Calculated properties

mercury telluride in #216 by r²SCAN → conventional cell volume (Z = 4) 284.4 Å³, volume per atom 35.55 Å³
BaAgSn in #187 by HSE06 → conventional cell volume (3 atoms) 93.24 Å³, volume per atom 31.08 Å³
Zr5Ga2Si in #63 by r²SCAN → conventional cell volume 640.0 Å³, number of formula units Z 4
Mo3C2P in #155 by r²SCAN → conventional cell volume (hexagonal axes, Z = 3) 212.7 Å³, volume per atom 11.82 Å³
Sc3PdSn2 in #123 by r²SCAN → conventional cell volume 126.6 Å³, number of formula units Z 1, volume per atom 21.09 Å³
WB2S4 in #166 by r²SCAN+rVV10 → conventional cell volume (hexagonal axes) 654.8 Å³, number of formula units Z 6, volume per atom 15.59 Å³
ordered InSb0.75P0.25 in #215 by MACE-MPA-0+D3(BJ) (machine-learned potential) → conventional cell volume (8 atoms) 258.4 Å³
TaW2Mo3 in #35 by EAM (force field) → conventional cell volume 192.5 Å³, number of atoms in the cell 12, volume per atom 16.04 Å³
Cs2CuF6 in #225 by PW91 → conventional cell volume (Z = 4) 724.8 Å³
NbOClBr2 in #5 by HSE06+D3(BJ) → conventional cell volume 490.2 Å³, number of formula units Z 4
Lu2In2AlGaN6 in #6 by PBE → conventional cell volume 142.6 Å³, number of formula units Z 1
TiV4W in F-43m by HSEsol → conventional cell volume 329.9 Å³, number of atoms in the cell 24
LuOs2Si2 in I4/mmm by PBEsol → conventional cell volume (Z = 2) 160.6 Å³, volume per atom 16.06 Å³
CsScSe2 in #166 by r²SCAN+rVV10 → conventional cell volume (hexagonal axes, Z = 3) 344.6 Å³
YLu2Au3 in #123 by optB88-vdW → conventional cell volume (Z = 1) 131.4 Å³
ZnTa4In5 in #123 by MACE-MPA-0 (machine-learned potential) → conventional cell volume (10 atoms) 194.8 Å³